Calculated properties

| Formula | Space group | System | Functional | Remark | Result |
|---|---|---|---|---|---|
| tetragonal PdBaF4 | I4/mcm, No. 140 | Ba 3d5/2 photoelectron line | DFT-HSE06 | - | core-level-to-VBM binding energy difference 773.89 eV |
| Cu2CdSnTe3Se | Cm | holes | r2SCAN+SOC | The undoped crystal's own electrons and holes change the coefficient by 10 μV/K or more up to 10¹⁹ per cm³ at 300 K, up to 10²⁰ at 600 K and up to 10²⁰ at 900 K, and the second set's often at heavier doping and lower temperature too. Those values, of which some even have their sign reversed, hang on the gap, and on giving electrons and holes the same relaxation time. r2SCAN usually makes a gap too narrow. HSE06 gives these bands a gap of 0.51 eV | thermopower S with 1e+18 carriers/cm³ at 300 K -29 uV/K; thermopower S with 1e+19 carriers/cm³ at 300 K 151 uV/K; thermopower S with 1e+20 carriers/cm³ at 300 K 105 uV/K; thermopower S with 1e+21 carriers/cm³ at 300 K 40 uV/K |
| rhombohedral platinum(IV) sulfide (PtS2) | R-3m, No. 166 | at a temperature of 600 K | r2SCAN+rVV10 | - | phonon thermal conductivity in the a direction inside one 100 nm grain 28 W m-1 K-1; grain-interior phonon thermal conductivity parallel to b at 100 nm grain size 28 W m-1 K-1; c-axis lattice thermal conductivity of a single 100 nm grain 0.48 W m-1 K-1 |
| tetragonal MnRbPS4 | I4/mcm, No. 140 | - | r2SCAN+rVV10 shifted to the HSE06 gap | - | calculated absorption onset relative to the band gap 0.16 eV; lowest photon energy with direct absorption coefficient α_dir ≥ 10 μm⁻¹ 4.38 eV; direct contribution to the absorption coefficient at 589 nm 0.00 per μm; photovoltaic efficiency limit of a 0.5 μm film from direct optical transitions 6.4 % |
| tetragonal Au2AgTe4 | I4_1/a, No. 88 | - | r2SCAN+rVV10 | - | density of states at the Fermi level with spin-orbit coupling 0.43 per eV per atom |
| tetragonal AlGa2Y2 | P4/mbm, No. 127 | - | DFT-r2SCAN | - | Re(ε) at 633 nm 1.4; imaginary part of the relative permittivity at 633 nm 18 |
| tetragonal Al3Ti4 | I4/mmm, No. 139 | - | r2SCAN+rVV10 | - | shear modulus G 69 GPa; elastic modulus (E) 174 GPa |
| trigonal PbMnTeO6 | P312, No. 149 | - | PBEsol+DMFT | not the ground state | long-time d-shell moment in the paramagnet (maximum over sites) 2.968 μB; maximum equal-time d-shell moment 3.165 μB |
| In4P6N12S | Cm | - | HSE06+SOC | - | undoped Seebeck coefficient at 900 K -89 uV/K |
| trigonal RhCaF6 | P312, No. 149 | - | DFT-r2SCAN | - | ΔE_hull 0.0 meV atom⁻¹; atomization energy per atom 4.27 eV atom⁻¹; density 3.72 g cm⁻³ |
| trigonal PtSnHfS6 | P3m1, No. 156 | neutral Hf antisite on the Sn site (HfSn), 36-atom simulation cell | r2SCAN+D3(BJ) | - | avg. 1NN radial relaxation around the defect (+ outward, − inward) -0.004 angstrom; largest displacement of a host atom 0.016 angstrom |
| rhombohedral BaSeSO6 | R3, No. 146 | +1.6% biaxial strain parallel to (0001) | HSE06+D3 | - | calculated energy gap 5.5 eV |
| monoclinic InScY2 | P2_1/m, No. 11 | - | DFT-r2SCAN | - | formation energy -0.3 eV atom⁻¹ |
| CaCu3Cr2Sb2O12 | Pn-3 | - | DFT-r2SCAN | - | mean Cu spin moment together with the spin it induces in its surroundings 0.92 μB; mean Cr spin moment together with the spin it induces in its surroundings 2.88 μB |
| Ba2CaUO6 | P21/c | (010) surface, 12.2 Å film | DFT (LDA) | - | conduction band minimum below the vacuum level 3.6 eV |
| hexagonal Ir3Sc3Ge2B | P-62m, No. 189 | - | the bands' velocities (r2SCAN, with PBEsol's spin-orbit correction) | - | r2SCAN plasma energy including any spin-orbit correction 4.78 eV |